Q: What does r2SCAN give for hafnium phosphide (HfP) (space group #160)?
A: The ε2 at 3 eV excluding the intraband (Drude) term is 13 and the ε2 at 5 eV excluding the intraband (Drude) term is 10.